First-principles data

- ThSe2Br2 (space group P-1, No. 2): r2SCAN+rVV10 bulk modulus 18 GPa
- Y4Ni4Bi3Sb5 (space group P-4m2, No. 115): r²SCAN formation energy -0.70 eV/atom
- RbMnScS3 (space group Cmcm, No. 63): r²SCAN electrons per atom (filled shells, Rb 4p) 6.0, band centre from the valence band top (filled shells, Rb 4p) -10.72 eV, electrons per atom (filled shells, Mn 3d) 5.4, band centre from the valence band top (filled shells, Mn 3d) -2.39 eV, electrons per atom (filled shells, Sc 3d) 1.6, electrons per atom (filled shells, S 3p) 5.0
- In2WO6 (space group Pnnm, No. 58): r²SCAN electron mass (along b) 0.50 m_e, electron mass (along c) 1.2 m_e, electron mass (along a) 3.8 m_e